Within DFT-r2SCAN, KHCl2 (space group I4/mcm, no. 140) (constrained to the KHBr2 lattice) is found to have a static εr of 21.3. Conduction-band electrons in Ag2Sc2HfS6 (space group P-31m, no. 162) was studied in HSE06+SOC, where its Seebeck coefficient α for a doping density of 1e+18/cm³ at 600 K equals -656 uV/K, its Seebeck coefficient α for a doping density of 1e+19/cm³ at 600 K equals -458 uV/K, its Seebeck coefficient α for a doping density of 1e+20/cm³ at 600 K equals -264 uV/K and its Seebeck coefficient α for a doping density of 1e+21/cm³ at 600 K equals -97 uV/K. the (101) Sr2Ca2P2O surface (space group I4/mmm, no. 139) (top layer half a plane of CaO, then Sr) was studied in DFT-r2SCAN, where its surface energy γ equals 0.92 J/m². Ga on Zr's site next to Nb on Zr's site in monoclinic ZrO2 (space group P21/c) was studied in PBE0 (remark: the host may rearrange around Ga_Zr–Nb_Zr(+2)), where its E(2+/1+) - E_VBM equals 0.75 eV. The vacancy–F complex (VGa–FO) in β-Ga2O3 was studied in DFT-HSE06 (remark: the host may rearrange around v_Ga(-2); v_Ga can rearrange into a lower defect), where its E_bind (Fermi level in the middle of the gap, isolated defects minus complex) equals 2.08 eV. BaAg2CrSe4 (space group I222, no. 23) was studied in r2SCAN+SOC, where its magnetocrystalline anisotropy constant equals 0.15 MJ/m³, its E_MCA equals 0.19 meV per magnetic atom and its spin magnetization μ₀M equals 0.11 T. The (100) surface of NaLi2CrO4 (space group I-42m) (12.5 Å film) was studied in DFT-r2SCAN, where its surface electron affinity equals 4.60 eV. BaFe(PO4)2 (space group C2/m) was studied in DFT-r2SCAN, where its average spin moment ms per Fe site including the moments it induces equals 3.99 μB. Within r2SCAN+rVV10 and HSE06, C10H8Cl2MnN2 (space group Pban) is found to have a strongest infrared line wavenumber of 1638 cm-1, an integrated intensity of the strongest infrared absorption band of 283 km/mol, a sum of infrared (IR) band intensities of 1986 km/mol and a largest ωLO among the polar modes of 3173 cm-1. RbHg2S2Br (space group P21/m) was studied in r2SCAN+rVV10, where its formation energy relative to the convex hull equals 84 meV/atom, its cohesive energy equals 2.40 eV/atom, its D_calc equals 5.23 g/cm^3 and its SOC-corrected formation energy equals -0.744 eV/atom. Within DFT-r2SCAN, CsCl-type TiNi is found to have an optical dielectric constant (real part, 633 nm) of 5.1 and an Im(ε) at 633 nm of 5.2. 1T-PdSe2 (space group P-3m1) (started as octahedral (1T)) was studied in r2SCAN+D3(BJ), where its density of states N(E) averaged over approximately EF ± 0.2 eV equals 0.382 states/eV per atom, its mean magnitude of the group velocity on the Fermi surface equals 5.447 10⁵ m/s and its total energy with respect to the Pnnm structure equals -38.62 meV/atom. SrMg5Bi4 (space group P-3m1, no. 164) was studied in PET-OMat-S+D3(BJ) (machine-learned potential), where its B0 equals 39 GPa. Within r2SCAN+rVV10 with HSE06 band edges, tetragonal copper gallium telluride (110) on a rhombohedral RbTbSe2 (10-14) substrate (remark: 4f levels left out) is found to have a hole barrier from CuGaTe2 into RbTbSe2 of 0.88 eV and an electron barrier from RbTbSe2 into CuGaTe2 of -0.46 eV. Within DFT-r2SCAN, Ta41Si23 (space group P422, no. 89) is found to have a total magnetic moment per atom of 0.00 μ_B/atom. CuGa2AsTe2 (space group I-4m2, no. 119) (evaluated at temperature T = 600 K) was studied in r2SCAN+rVV10, where its lattice thermal conductivity (kL) equals 6.1 W/mK, its κ_lat without phonon-isotope scattering equals 6.2 W/mK, its lattice thermal conductivity of a polycrystal with 100 nm grains equals 3.6 W/mK, its phononic thermal diffusivity equals 3.8 mm²/s, its constant-volume heat capacity equals 1.61 MJ/(m³ K) and its anharmonic phonon line width in % of frequency (heat-capacity-weighted average) equals 2.0. Within DFT-r2SCAN, Ti3V3Si2B (space group P-62m, no. 189) is found to have a D_calc of 4.98 g/cm^3, an energy above the lowest-energy combination of other phases of 40 meV/atom, a cohesive energy of 5.50 eV/atom and a Fermi-level density of states of 0.62 per eV per atom. Within DFT-HSE06, CsS2AtO8 (space group C2/m, no. 12) is found to have a calculated band gap Eg of 3.96 eV. Within r2SCAN+rVV10, SnGe3I8 (space group R-3m, no. 166) is found to have an I 5p orbital occupancy per atom of 5.1 and a band center ε_5p − E_VBM of occupied I states of -2.24 eV. Within DFT-r2SCAN, V2MoCo (space group P4/mmm) is found to have a V 3d orbital occupancy per atom of 3.9, a barycentre of the filled part of the V 3d band referenced to the Fermi energy of -2.02 eV, a Mo 4d orbital occupancy per atom of 5.5, a barycentre of the filled part of the Mo 4d band referenced to the Fermi energy of -2.53 eV, a Co 3d orbital occupancy per atom of 7.7 and a barycentre of the filled part of the Co 3d band referenced to the Fermi energy of -2.54 eV. Sc4InAl3N8 (space group R3m, no. 160) was studied in DFT-HSE06, where its calculated maximum bandgap in the neighbourhood of the Fermi energy equals 1.405 eV and its calculated energy separation between the highest filled and lowest empty states equals 1.405 eV. Within DFT-r2SCAN, Y6Ag5Bi (space group Immm, no. 71) is found to have an elastic stiffness C11 of 108 GPa, an elastic stiffness C12 of 58.8 GPa, an elastic stiffness C13 of 47.3 GPa, an elastic stiffness C22 of 97.5 GPa, an elastic stiffness C23 of 51.7 GPa and an elastic stiffness C33 of 99.4 GPa. GdSc5TeO12 (space group P1) was studied in DFT-HSE06, where its formation energy equals -3.19 eV/atom. BaAl2ZrO6 (space group R32, no. 155) was studied in HSE06@PBE, where its calculated band gap Eg equals 4.98 eV.